Simulation summary

formula, symmetry, method, WGP extinction ratio at 365 nm [dB], TM transmittance of the wire-grid polarizer at 365 nm [%]
CdRh2O4, Fd-3m, "Meep, on r2SCAN with the gap of HSE06", 9.1, 81